| crystal | space group | functional | formation energy from the elements [eV/atom] |
|---|---|---|---|
| NiICl | No. 12 | r²SCAN+U+rVV10 | -0.6 |